Calculated properties

According to r²SCAN, barium copper nitride (Ba$_{4}$CuN$_{3}$) (P2/c) has a total magnetic moment per atom of 0.0 μB/atom.

According to r²SCAN, chalcopyrite BeGeP$_{2}$ has a total magnetic moment per atom of 0.0 μB/atom.

At the r2SCAN+rVV10 level, EuAg16Hg7Ge8Te16Se16 (P2) (remark: the magnetic order is undecided) shows a total magnetic moment per atom of 0.1 μB/atom.

According to r²SCAN, strontium ruthenium tantalum oxide (Sr$_{2}$RuTaO$_{6}$) (C2/m) has a total magnetic moment per atom of 0.1 μB/atom.

At the r2SCAN+rVV10 level, Pb7Sb2F20 (P-1) shows a total magnetic moment per atom of 0.0 μB/atom.

At the GGA-PBEsol level, rubidium copper selenide (RbCu$_{4}$Se$_{3}$) (P4/mmm) shows a total magnetic moment per atom of 0.0 μB/atom.

At the r²SCAN level, hafnium manganese gallium carbide (Hf$_{2}$Mn$_{4}$Ga$_{3}$C$_{3}$) (C2/c) shows a total magnetic moment per atom of 0.0 μB/atom.

According to optB86b-vdW, HfSe3 (P21/m) has a total magnetic moment per atom of 0.0 μB/atom.

At the r²SCAN level, Li2YNpS4 (P2/m) shows a total magnetic moment per atom of 0.0 μB/atom.

At the r²SCAN level, lithium scandium oxide (LiSc$_{3}$O) (Pm$\bar{3}$m) shows a total magnetic moment per atom of 0.2 μB/atom.

At the TASK level, Pu$_{2}$O$_{2}$Te (P$\bar{3}$m1) shows a total magnetic moment per atom of 2.0 μB/atom.

At the r²SCAN level, niobium vanadium antimonide (Nb$_{5}$VSb$_{2}$) (P$\bar{4}$m2) shows a total magnetic moment per atom of 0.0 μB/atom.

According to r²SCAN, the Ba-Ga compound Ba$_{8}$Ga$_{7}$ (P2$_{1}$3) has a total magnetic moment per atom of 0.0 μB/atom.

According to r²SCAN, Ruddlesden-Popper SrSm$_{2}$Al$_{2}$O$_{7}$ (remark: 4f moments left out) has a total magnetic moment per atom of 0.0 μB/atom.

At the r²SCAN level, Sr$_{2}$SbF (P4$_{2}$/mmc) shows a total magnetic moment per atom of 0.0 μB/atom.

At the PBEsol+SOC level, the Cr-Ir compound CrIr$_{3}$ (Pm$\bar{3}$m) shows a total magnetic moment per atom of 0.3 μB/atom.